First-principles data

PBEsol run on Nb-Mo-Co compound Nb2MoCo in No. 123, [001] axis strained uniaxially by +2.4% finished: softest optical mode frequency at q = 0 (negative if unstable) = 111.7 cm^-1